Simulation summary

The (103) surface of LaMgPtGe2 (I-4m2) (ending in Mg over Ge and, on the other side, ending in Pt over Ge) was studied in r2SCAN, where its average surface energy equals 1.00 J m-2 and its mean surface stress (fxx + fyy)/2 (tension positive) equals 0.5 N/m.
Within r2SCAN, a Nb4CoP(001) slab (P4/mcc, no. 124) (terminated by 4 Nb over CoP and, on the other side, terminated by CoP over 4 Nb) is found to have an average surface energy of 2.44 J m-2 and a mean surface stress (fxx + fyy)/2 (tension positive) of 2.3 N/m.
The (103) surface of AgCuCdSiTe4 (I-4) (ending in Te over Si and, on the other side, ending in Ag over Te) was studied in r²SCAN+rVV10, where its average surface energy equals 0.47 J m-2 and its mean surface stress (fxx + fyy)/2 (tension positive) equals 0.6 N/m.
Within r2SCAN, the (001) surface of VRh (P4/mmm) (ending in V over Rh and, on the other side, ending in Rh over V) is found to have an average surface energy of 2.96 J m-2 and a mean surface stress (fxx + fyy)/2 (tension positive) of 2.7 N/m.
a ScZrNi4Al2(0001) slab (P-6m2, no. 187) (terminated by Sc over Ni and, on the other side, terminated by Ni over Al) was studied in r2SCAN, where its average surface energy equals 1.66 J m-2 and its mean surface stress (fxx + fyy)/2 (tension positive) equals 0.6 N/m.
Within r2SCAN, a ScZn2(0001) slab (P63/mmc, no. 194) (terminated by Sc over Zn and, on the other side, terminated by 3 Zn over Sc) is found to have an average surface energy of 1.51 J m-2 and a mean surface stress (fxx + fyy)/2 (tension positive) of 1.2 N/m.
The (010) surface of Co4GaAl3 (Pmmm) (ending in Co2Al2 over Co2GaAl and, on the other side, ending in Co2GaAl over Co2Al2) was studied in r2SCAN, where its average surface energy equals 2.19 J m-2 and its mean surface stress (fxx + fyy)/2 (tension positive) equals 2.2 N/m.
a MgGa2SnAs4(101) slab (I-42m, no. 121) (terminated by Sn over As and, on the other side, terminated by As over Ga, As and Mg) was studied in r²SCAN+rVV10, where its average surface energy equals 1.07 J m-2 and its mean surface stress (fxx + fyy)/2 (tension positive) equals 0.9 N/m.
Within r2SCAN, the (01-12) surface of Zr2Co3Ir (R-3m) (ending in 2 Co over Zr and, on the other side, ending in Zr over CoIr) is found to have an average surface energy of 2.28 J m-2 and a mean surface stress (fxx + fyy)/2 (tension positive) of 1.8 N/m.
Within r2SCAN, the (111) surface of V3Al2C (P4132) (ending in V3C over Al and, on the other side, ending in Al over 3 Al) is found to have an average surface energy of 2.62 J m-2 and a mean surface stress (fxx + fyy)/2 (tension positive) of 2.4 N/m.
Within r2SCAN, a Ca2RhCuIn(011) slab (Imm2, no. 44) (terminated by Cu over Ca and, on the other side, terminated by In over Rh) is found to have an average surface energy of 0.90 J m-2 and a mean surface stress (fxx + fyy)/2 (tension positive) of 0.7 N/m.
Within r2SCAN, the (100) surface of Co7Ni (Fm-3m) (ending in 4 Co over Co3Ni and, on the other side, ending in Co3Ni over 4 Co) is found to have an average surface energy of 2.49 J m-2 and a mean surface stress (fxx + fyy)/2 (tension positive) of 1.9 N/m.